First-principles data

DFT-r2SCAN gives Ca2RhCuGa (Imm2) an optical absorption per unit volume of a small spherical particle in water between 400 and 700 nm of 23 μm²/μm³ and an optical absorption per unit volume of a small spherical particle in water between 700 and 1350 nm of 7.3 μm²/μm³.
DFT-r2SCAN gives BaPd12Si6 (R-3m) an optical absorption per unit volume of a small spherical particle in water between 400 and 700 nm of 21 μm²/μm³ and an optical absorption per unit volume of a small spherical particle in water between 700 and 1350 nm of 6.8 μm²/μm³.
DFT-r2SCAN gives TaRuIrPt (Pmmm) an optical absorption per unit volume of a small spherical particle in water between 400 and 700 nm of 6.1 μm²/μm³ and an optical absorption per unit volume of a small spherical particle in water between 700 and 1350 nm of 3.4 μm²/μm³.
DFT-r2SCAN predicts that Cu4Zn2Ge (Cmmm, orthorhombic) has an optical absorption per unit volume of a small spherical particle in water between 400 and 700 nm of 18 μm²/μm³ and an optical absorption per unit volume of a small spherical particle in water between 700 and 1350 nm of 2.4 μm²/μm³.
DFT-r2SCAN gives Zr4CO (P2/m) an optical absorption per unit volume of a small spherical particle in water between 400 and 700 nm of 16 μm²/μm³ and an optical absorption per unit volume of a small spherical particle in water between 700 and 1350 nm of 6.0 μm²/μm³.
DFT-r2SCAN predicts that Nb6GaC4 (Cmcm, orthorhombic) has an optical absorption per unit volume of a small spherical particle in water between 400 and 700 nm of 13 μm²/μm³ and an optical absorption per unit volume of a small spherical particle in water between 700 and 1350 nm of 4.7 μm²/μm³.
DFT-r2SCAN predicts that Pd9AuAl2 (P4/mmm, tetragonal) has an optical absorption per unit volume of a small spherical particle in water between 400 and 700 nm of 19 μm²/μm³ and an optical absorption per unit volume of a small spherical particle in water between 700 and 1350 nm of 4.2 μm²/μm³.
DFT-r2SCAN predicts that BiScSbO6 (P-31c, trigonal) has an optical absorption per unit volume of a small spherical particle in water between 400 and 700 nm of 12 μm²/μm³ and an optical absorption per unit volume of a small spherical particle in water between 700 and 1350 nm of 6.1 μm²/μm³.